compound & space group & method & volume of the unit cell (75 atoms) [Å³] \\
\hline
tetragonal SrSc2O2 & P4/mmm & DFT (r2SCAN) & 1552 \\